- hafnium tin chloride HfSnCl₆ (P3̄1c, #163): r2SCAN+rVV10 mean Bader basin volume (Hf) 11.5 Å³, mean Bader basin volume (Sn) 22.1 Å³, mean Bader basin volume (Cl) 32.3 Å³
- strontium nickel hydride Sr₂NiH₄ (Pnma, #62): DFT (r2SCAN) bulk modulus 48 GPa
- (001)-oriented Y₂Ge₂SCl surface (P4/nmm, #129): DFT (r2SCAN) surface energy 0.2 J/m2
- W-Pt-Au compound WPtAu (P4/nmm, #129): DFT (r2SCAN) reflectance (450 nm) 57 %, reflectance (550 nm) 63 %, reflectance (633 nm) 69 %, reflectance (650 nm) 69 %